{"formula": "BaSn5", "sg": "P6/mmm", "xc": "r²SCAN", "reflectance at 450 nm [%]": 73, "reflectance at 550 nm [%]": 71, "reflectance at 633 nm [%]": 71, "reflectance at 650 nm [%]": 71}
{"formula": "tetragonal Sr2Cu3O4Br2", "sg": "#139", "xc": "r²SCAN", "computed bandgap energy [eV]": 0.12}